DFT results

Sr2BeN2 (space group I4/mmm)
functional: revTPSS
conventional cell volume: 173.4 Å³
number of atoms in the cell: 10
volume per atom: 17.34 Å³

ScAsO4 (space group P2_1/c)
functional: PBEsol
conventional cell volume (Z = 2): 125.5 Å³

Ag6Zn2Al3 (space group R-3m)
functional: r2SCAN
conventional cell volume (hexagonal axes, Z = 3): 536.6 Å³

PrSeF (space group P4/nmm)
functional: r2SCAN
conventional cell volume (6 atoms): 119.8 Å³

LuRhPtAu (space group Pmmm)
functional: SCAN+rVV10
conventional cell volume (Z = 1): 65.21 Å³

TaRh4Al5 (space group P4/mmm)
functional: r2SCAN
conventional cell volume: 138.7 Å³
number of atoms in the cell: 10

LaRu2Si2 (space group Fmmm)
functional: PBEsol
conventional cell volume: 347.0 Å³
number of atoms in the cell: 20
volume per atom: 17.35 Å³

LaZn4Ga2 (space group P2/m)
functional: r2SCAN
conventional cell volume (7 atoms): 125.8 Å³
volume per atom: 17.97 Å³

RhPtAg (space group P2/m)
functional: BEEF-vdW
conventional cell volume (6 atoms): 96.30 Å³

SrLa3Mg4 (space group I4/mmm)
functional: r2SCAN
conventional cell volume (Z = 4): 1047 Å³
volume per atom: 32.71 Å³

FeCoBe8AlSi (space group R3m)
functional: r2SCAN
conventional cell volume (hexagonal axes): 303.8 Å³
number of formula units Z: 3
volume per atom: 8.440 Å³

Sc2GaAl2P5 (space group Imm2)
functional: LDA
conventional cell volume (20 atoms): 433.0 Å³

Co5Pd3 (space group P-6m2)
functional: PET-OMat-S (machine-learned potential)
conventional cell volume: 101.8 Å³
number of formula units Z: 1

MgH2 (space group P-3m1)
functional: r2SCAN+rVV10
conventional cell volume (3 atoms): 34.32 Å³

BaSrTe2 (space group P4/mmm)
functional: PET-MAD-S 1.6 (machine-learned potential)
conventional cell volume: 162.7 Å³
number of formula units Z: 1

NbSi3CGe3 (space group Pmm2)
functional: GFN1-xTB (tight binding)
conventional cell volume (Z = 1): 158.4 Å³

WAl (space group R-3m)
functional: PET-MAD-S 1.6 (machine-learned potential)
conventional cell volume (hexagonal axes): 91.47 Å³
number of atoms in the cell: 6

pyrite-type MgSe2 (space group Pa-3)
functional: PBE
conventional cell volume (Z = 4): 276.6 Å³

C18H16O5S (space group P-1)
functional: r2SCAN+rVV10
conventional cell volume (80 atoms): 742.4 Å³

cubic double perovskite Ba2YBiO6
functional: r2SCAN+rVV10
conventional cell volume (40 atoms): 630.4 Å³
volume per atom: 15.76 Å³

Ag7CmTiV7O8F32 (space group P1)
functional: r2SCAN
conventional cell volume (56 atoms): 729.1 Å³

MoSTe (space group Cm)
functional: HSE06+D3(BJ)
conventional cell volume (Z = 6): 361.0 Å³

TaNbCN (space group P3m1)
functional: PBEsol
conventional cell volume: 53.17 Å³
number of formula units Z: 1
volume per atom: 13.29 Å³

Mg2In4SeS7 (space group Cm)
functional: r2SCAN
conventional cell volume: 634.5 Å³
number of atoms in the cell: 28
volume per atom: 22.66 Å³